Within DFT-r2SCAN, CaLa3Ni2Si2 [No. 1] (in the unit cell of CaLa3Pt2Si2) is found to have a N(E) within ~0.4 eV of E_F of 0.805 states/eV per atom.

Within DFT-HSE06, a neutral Ba vacancy in BaAu3Ga2 [P6/mmm] (36-atom cell) is found to have a N(E) within ~0.4 eV of E_F of 0.371 states/eV per atom.